We ran DFT (r2SCAN) on AgMg5O6 (space group C2/m) and found that its conventional cell volume (24 atoms) is 238.8 Å³ and its volume per atom is 9.950 Å³.
We ran MACE-MPA-0 (machine-learned potential) on AgCrSeTe (space group R3m) and found that its unit-cell volume (hexagonal axes, Z = 3) is 345.4 Å³.
We ran r2SCAN+rVV10 on NiO8ICl (space group R3) and found that its conventional cell volume (hexagonal axes) is 450.6 Å³, its number of formula units Z is 3 and its volume per atom is 13.65 Å³.
When Sc2Rh4Ag2B (space group I4/mmm) is calculated with hybrid DFT (HSE06), the unit cell volume is 266.6 Å³, the number of atoms in the cell is 18 and the volume per atom is 14.81 Å³.
We ran DFT-PBE on CdTlAs (space group P4/nmm) and found that its unit-cell volume is 164.1 Å³ and its number of formula units Z is 2.
When Li2BaAsP (space group I4mm) is calculated with SOGGA, the unit cell volume (10 atoms) is 199.8 Å³.
When Pt2SiGe (space group Pmc21) is calculated with SevenNet-0 (machine-learned potential), the unit cell volume is 131.0 Å³ and the number of atoms in the cell is 8.
When PbPt3S4 (space group Pmmm) is calculated with DFT (LDA), the conventional cell volume (Z = 1) is 163.4 Å³.
We ran WC on RbLiTeCl6 (space group P312) and found that its unit-cell volume is 278.7 Å³ and its number of atoms in the cell is 9.
When CrSi2 (space group Fm-3m) is calculated with DFT-PBE, the unit cell volume is 182.8 Å³ and the number of formula units Z is 4.
We ran DFT-PBE on SnGeSb2Te5 (space group Cm) and found that its conventional cell volume (18 atoms) is 602.6 Å³.
We ran DFT (r2SCAN) on SnSi3 (space group P3m1) and found that its cell volume is 94.20 Å³ and its number of formula units Z is 1.
We ran DFT (LDA) on Ti2VC2N (space group I4mm) and found that its unit cell volume (12 atoms) is 109.5 Å³ and its volume per atom is 9.122 Å³.
We ran DFT (r2SCAN) on Pd3BiSb2 (space group Cmcm) and found that its volume of the unit cell is 510.5 Å³ and its number of formula units Z is 4.
We ran PET-OMat-S (machine-learned potential) on Cr8B3C (space group C2) and found that its volume of the unit cell (Z = 2) is 222.7 Å³.
When Cs3Cu8Se6 (space group C2/m) is calculated with r2SCAN+rVV10, the unit cell volume is 744.6 Å³ and the number of formula units Z is 2.